{"formula": "calcium iron oxide CaFe2O4", "sg": "Cmcm", "xc": "DFT-PBEsol", "unit cell volume (28 atoms) [Å³]": 284.9}
{"formula": "hcp ScH3", "sg": "P63/mmc", "xc": "DFT-r2SCAN", "unit cell volume (Z = 2) [Å³]": 59.12, "volume per atom [Å³]": 7.390}
{"formula": "CoTeCl", "sg": "P3m1", "xc": "r²SCAN+rVV10", "unit cell volume [Å³]": 64.98, "number of formula units Z": 1, "volume per atom [Å³]": 21.66}
{"formula": "PdCuAg6", "sg": "Fmmm", "xc": "DFT-PBEsol", "remark": "doubtful: it relaxed to a cell whose proportions differ from the given one's by over 8%", "unit cell volume [Å³]": 503.8, "number of formula units Z": 4}
{"formula": "Ca-Sc-Mn compound CaSc5Mn3", "sg": "P21/m", "xc": "DFT-r2SCAN", "unit cell volume (Z = 4) [Å³]": 825.5}
{"formula": "ThCr2Si2-type BaNi2As2", "xc": "MACE-MPA-0 (machine-learned potential)", "unit cell volume (10 atoms) [Å³]": 202.0}
{"formula": "cobalt silver antimonide Co2AgSb4", "sg": "R-3m", "xc": "PET-OMat-S (machine-learned potential)", "unit cell volume (hexagonal axes) [Å³]": 431.4, "number of formula units Z": 3}
{"formula": "Ca2Cu4SeO3", "sg": "Cm", "xc": "DFT-HSE06", "unit cell volume (Z = 2) [Å³]": 285.3}
{"formula": "Mg-La-Y compound MgLaY", "sg": "I4mm", "xc": "DFT-PBEsol", "unit cell volume (Z = 8) [Å³]": 709.3, "volume per atom [Å³]": 29.56}
{"formula": "ZrSeF2", "sg": "P4/nmm", "xc": "r²SCAN+rVV10", "unit cell volume [Å³]": 126.6, "number of atoms in the cell": 8}
{"formula": "zinc-blende AlP", "sg": "F-43m", "xc": "MACE-MPA-0+D3(BJ) (machine-learned potential)", "unit cell volume (Z = 4) [Å³]": 161.0}
{"formula": "iron palladium selenide Fe5Pd7Se8", "sg": "Pm", "xc": "DFT-r2SCAN", "unit cell volume [Å³]": 332.2, "number of atoms in the cell": 20}
{"formula": "LaPbO", "sg": "P4/nmm", "xc": "MACE-MPA-0 (machine-learned potential)", "unit cell volume [Å³]": 145.5, "number of atoms in the cell": 6}
{"formula": "Y3Zn4Si4", "sg": "Immm", "xc": "DFT-r2SCAN", "unit cell volume [Å³]": 402.8, "number of formula units Z": 2}
{"formula": "SiGeO4", "sg": "Pnc2", "xc": "DFT-PBE", "unit cell volume (12 atoms) [Å³]": 104.4}
{"formula": "terbium dysprosium yttrium nitride Tb2DyYN4", "sg": "P2/m", "xc": "DFT-r2SCAN", "unit cell volume [Å³]": 118.3, "number of atoms in the cell": 8}
{"formula": "HgSbS2", "sg": "R-3m", "xc": "DFT-PBE", "unit cell volume (hexagonal axes, Z = 3) [Å³]": 286.2}
{"formula": "Ti-V-Fe compound TiVFe6", "sg": "P4/mmm", "xc": "DFT-r2SCAN", "unit cell volume [Å³]": 98.00, "number of formula units Z": 1, "volume per atom [Å³]": 12.25}
{"formula": "Ti-Au-Al-Tl compound Ti2Au2AlTl", "sg": "P-4m2", "xc": "PET-OMat-S+D3(BJ) (machine-learned potential)", "unit cell volume [Å³]": 117.6, "number of formula units Z": 1, "volume per atom [Å³]": 19.60}
{"formula": "strontium palladium antimonide SrPd9Sb2", "sg": "I41/amd", "xc": "DFT-r2SCAN", "unit cell volume [Å³]": 863.0, "number of formula units Z": 4}
{"formula": "tantalum tungsten tin antimonide Ta6W5SnSb", "sg": "P4mm", "xc": "DFT-PBEsol", "unit cell volume [Å³]": 234.4, "number of formula units Z": 1}
{"formula": "Na2HgBr3Cl", "sg": "Amm2", "xc": "BEEF-vdW", "unit cell volume (Z = 2) [Å³]": 422.2, "volume per atom [Å³]": 30.16}
{"formula": "Sc-Rh-Pd-Ga compound Sc3Rh2PdGa3", "sg": "P-62m", "xc": "DFT-r2SCAN", "unit cell volume (Z = 1) [Å³]": 151.4}
{"formula": "In2PAs", "sg": "P-4m2", "xc": "rev-vdW-DF2", "unit cell volume [Å³]": 111.7, "number of formula units Z": 1}